First-principles data

r2SCAN gives Ta2Ti2Al3La4Ba2CsO22 [P4/mmm] a total magnetic moment of 0.00 μB per formula unit. r2SCAN predicts that cubic spinel Ge3N4 has a net magnetic moment of 0.00 μB per formula unit. r2SCAN+rVV10 predicts that C5H2NCl5 [P1] has a total spin moment of 0.00 μB per formula unit. r2SCAN+rVV10 gives Zn(NH3)CN2 [Pna21] a net moment of 0.00 μB/formula unit. r2SCAN+U predicts that YCrO3 [R3c] has a magnetic moment of 0.00 μB/formula unit. HISS predicts that Al2CuCo3 [P4mm] (remark: another spin order may be lower) has a total spin moment per formula unit of 5.08 μB. LDA predicts that MnRuGd2O6 [Fm-3m] (remark: another spin order may be lower) has a net moment of 17.71 μB/formula unit. vdW-DF3-opt2 gives NaK2BP2 [Ibam] a total spin moment of 0.00 μB per formula unit.